With PBEsol, we obtain for AgSr2LiO4 (P4/mmm, tetragonal) (-1.5% uniaxial strain parallel to [001]) a frequency of the lowest Γ-point optical mode (negative values denote imaginary frequencies) of 106.3 cm⁻¹.